{"formula": "dimethylmethoxysilane at 200 °C", "xc": "B3LYP-D3(BJ) saddle energies with OrbMol vibrations in transition-state theory and a hole-coating simulation", "log10 of the exposure required to coat the hole, in Pa·s": 11.3, "log₁₀(fraction of the slower surface coated)": -3.10}
{"formula": "SiMe3(OiPr), 220 °C", "xc": "B3LYP-D3(BJ) saddle energies with OrbMol vibrations in transition-state theory and a hole-coating simulation", "log10 of the exposure required to coat the hole, in Pa·s": 13.2, "log₁₀(fraction of the slower surface coated)": -2.74}